## Ti3NbSi2Ge2 (space group Pmmm, No. 47)
r2SCAN+rVV10 results
unit-cell volume: 124.4 Å³
number of formula units Z: 1

## Na3LaO3 (space group Pm-3m, No. 221)
r2SCAN0 results
unit cell volume: 113.5 Å³
number of atoms in the cell: 7

## vacancy-ordered double perovskite rubidium chloroplatinate
DFT (LDA) results
conventional cell volume: 874.9 Å³
number of formula units Z: 4

## TiCoSi (space group Pnma)
SevenNet-l3i5 (machine-learned potential) results
unit cell volume: 155.4 Å³
number of atoms in the cell: 12

## AcPdGe3 (space group I4mm, No. 107)
DFT-PBEsol results
volume of the unit cell: 205.7 Å³
number of formula units Z: 2
volume per atom: 20.57 Å³

## HfGaGe (space group Imma, No. 74)
r2SCAN+SOC results
cell volume (Z = 4): 211.2 Å³

## ferric fluoride (FeF3) (space group P21/m, No. 11)
r2SCAN+U results
unit cell volume: 564.0 Å³
number of formula units Z: 10
volume per atom: 14.10 Å³

## Sc3NbMn8 (space group P1, No. 1)
DFT (r2SCAN) results
cell volume V: 196.1 Å³
number of formula units Z: 1
volume per atom: 16.34 Å³